First-principles data

r2SCAN meta-GGA run on glassy O-Si (33.3 at.% Si, balance O), Ge substitutional on Si, mean over sites, Fermi level at the valence band's top, against Ge and Si (remark: the same calculation in HSE06 failed its lab check; a learned potential made the glass) finished: formation energy (charge 0) = 3.96 eV, formation energy (charge -1) = 9.69 eV, formation energy (charge -2) = 15.22 eV